DFT results

Within PBEsol+D3(BJ), Li2MgCdSb2 (lithium magnesium cadmium antimonide) (space group P-4m2) is found to have an electron band mass of 0.29 m_e. Within r2SCAN+rVV10, CsSbO3 (space group R-3) is found to have a cell volume per atom of 19 A^3/atom. Within r²SCAN, intermetallic La4AuGa (space group P2_1/m) is found to have an electric field gradient V_zz at Ga of 3.73 ×10²¹ V/m², a quadrupole asymmetry parameter for gallium of 0.32, a modulus of the gallium nuclear quadrupole coupling e²Qq/h of 15.4 MHz and a max. NQR freq. (Ga) of 7.84 MHz. SrCa2CdF8 (strontium calcium cadmium fluoride) (space group Pmmm) was studied in r²SCAN, where its electric field gradient V_zz at Sr equals -1.02 ×10²¹ V/m², its quadrupole asymmetry parameter for strontium equals 0.81, its modulus of the strontium nuclear quadrupole coupling e²Qq/h equals 7.54 MHz, its max. NQR freq. (Sr) equals 1.19 MHz, its electric field gradient V_zz at Ca equals 0.28 ×10²¹ V/m² and its quadrupole asymmetry parameter for calcium equals 0.82. Within HSE, CsTlMo2O8 (cesium thallium molybdenum oxide) (space group P-3m1) is found to have a theoretical bandgap of 4.7 eV. Ra2MnBr6 (radium manganese bromide) (space group P2_1/c) was studied in r2SCAN+U+rVV10, where its magnetization M equals 0.0 μB per atom. P3N3Cl3F3 (space group Cmc21) was studied in r2SCAN+rVV10, where its E_above_hull equals 24 meV per atom, its energy of cohesion equals 3.98 eV/atom and its density ρ equals 2.31 g/cm³. NdY3S6 (neodymium yttrium sulfide) (space group P2_1/m) was studied in r²SCAN, where its elastic stiffness constant C46 equals 0.3 GPa. Within r²SCAN, gamma′-TiCo3 is found to have an avg. spin mag. moment per Co (own + induced) of 0.94 Bohr magnetons. Experiment gives the interface of Ge with CdS a valence band offset of 1.75 eV (Ge's edge is the higher, (10-10) face, no intralayer, Ge overlayer on CdS, photoemission) and a conduction band offset of 0 eV (in size, amorphous Ge on cleaved CdS, photoemission). the CdS(110) [F-43m]/Ge(110) [Fd-3m] interface, coincidence cell 3 was studied in HSE (remark: this method missed its lab check), where its valence band lineup (film measured from the substrate) equals -2.12 eV and its conduction band lineup (film measured from the substrate) equals -0.72 eV. Within GGA-PBEsol, Hf3TiNi4Si4 (hafnium titanium nickel silicide) (space group P-43m) (remark: doubtful) is found to have an ε_∞ (isotropic average) of 20.24 and a long-wavelength index of refraction (isotropic average) of 4.498. Within HSE, BaSrZrS4 (barium strontium zirconium sulfide) (space group P2_1/m) is found to have a theoretical bandgap of 3.3 eV. Within r2SCAN+rVV10, Na6CaI8 (sodium calcium iodide) (space group Fm-3m) is found to have a root-mean-square displacement of Na along one axis at 0 K of 0.079 Å, a root-mean-square displacement of Ca along one axis at 0 K of 0.058 Å and a root-mean-square displacement of I along one axis at 0 K of 0.049 Å. Within r2SCAN+rVV10 with HSE06 band edges, the CaTe(100) [Fm-3m]/La2SiO5(010) [P2_1/c] interface is found to have a valence band lineup (film measured from the substrate) of 3.01 eV and a conduction band lineup (film measured from the substrate) of -1.21 eV. Within HSE06 + spin-orbit coupling, p-type conduction in cubic LaAlO3 (space group Pm-3m) is found to have a Seebeck coefficient S at T = 900 K and doping concentration 1e+18 cm⁻³ of 865 μV/K, a Seebeck coefficient S at T = 900 K and doping concentration 1e+19 cm⁻³ of 667 μV/K, a Seebeck coefficient S at T = 900 K and doping concentration 1e+20 cm⁻³ of 469 μV/K and a Seebeck coefficient S at T = 900 K and doping concentration 1e+21 cm⁻³ of 275 μV/K. TiTe2(0001) [P-3m1] deposited on CuInS2(101) [I-42d] was studied in r2SCAN+rVV10 with HSE06 band edges (remark: this method failed a lab check: a barrier's change between two metals on one substrate), where its Schottky barrier Φ_n equals 0.510 eV and its Schottky barrier Φ_p equals 0.678 eV. CeGdSi2Br2 (space group P3m1) was studied in HSE, where its theoretical bandgap equals 0.0 eV. intermetallic Zr3Pd12In (space group P4/mmm) was studied in r²SCAN, where its lightness (L*) equals 84, its a* coordinate in CIELAB color space equals -1, its CIELAB b* equals -1 and its C* value in CIELAB color space equals 2. Within HISS+SOC, SrLiSb (space group P-6m2) (remark: without LO-TO splitting) is found to have a highest Γ-point phonon frequency of 386 cm^-1. tetradymite-type Bi2Te2Se (space group R-3m) was studied in r2SCAN+rVV10, where its electron band mass equals 0.13 m_e. Within r²SCAN, intermetallic CaLaMg (space group P4/nmm) is found to have an interband ε_2 at 3 eV of 6.1 and an interband ε_2 at 5 eV of 2.6. Within r²SCAN, La2Pt2Si (space group Immm) is found to have a ⟨ε_2^inter⟩ (800–2500 nm) of 31. Ce2YMn4Sn4 (space group Immm) was studied in PET-OMat-S (machine-learned potential), where its cell volume per atom equals 22 A^3/atom. IrPt3B2 (iridium platinum boride) (space group C2/m) was studied in r²SCAN, where its lightness (L*) equals 76, its a* coordinate in CIELAB color space equals 0.00, its CIELAB b* equals 3 and its C* value in CIELAB color space equals 3. Li4PbCrO6 (lithium lead chromium oxide) (space group C2) was studied in HSE, where its theoretical direct band gap equals 2.74 eV and its theoretical band gap including spin-orbit coupling equals 2.70 eV. Within r²SCAN, intermetallic V2FeIr9 (space group P4/mmm) is found to have a number of 3d electrons per vanadium atom in filled states of 3.8, a centroid of the occupied V 3d PDOS (E_F = 0) of -2.62 eV, a number of 3d electrons per iron atom in filled states of 6.4, a centroid of the occupied Fe 3d PDOS (E_F = 0) of -3.66 eV, a number of 5d electrons per iridium atom in filled states of 7.9 and a centroid of the occupied Ir 5d PDOS (E_F = 0) of -3.62 eV. Within r²SCAN, NiRuRh2 (space group Pmmm) is found to have an average QTAIM charge of Ni of 0.16 e, an average QTAIM charge of Ru of 0.16 e and an average QTAIM charge of Rh of -0.16 e. Within r²SCAN, Na2CePmS4 (sodium cerium promethium sulfide) (space group P2/m) (remark: 4f levels left out) is found to have an E_above_hull of 0.0 meV per atom, a density ρ of 3.89 g/cm³ and a net magnetic moment excluding Pm 4f moments of 1 μB per formula unit. Within r²SCAN, intermetallic Cr5Fe3 (space group Cmmm) is found to have a magnetization M of 0.0 μB per atom. Within r²SCAN, Ca2Au3Ga4Al (space group P-4m2) is found to have a Ca-3d N(E_F) per eV per Ca atom of 0.35, an Au-5d N(E_F) per eV per Au atom of 0.11, a Ga-4s N(E_F) per eV per Ga atom of 0.046, a Ga-4p N(E_F) per eV per Ga atom of 0.50 and an Al-3p N(E_F) per eV per Al atom of 0.25. In2VF6 (indium vanadium fluoride) (space group P2_1/c) was studied in HSE, where its theoretical direct band gap equals 0.95 eV. Sc2HfCuAu2Zn3 (space group Amm2) was studied in r²SCAN, where its lightness (L*) equals 81, its a* coordinate in CIELAB color space equals 1, its CIELAB b* equals 4 and its C* value in CIELAB color space equals 4.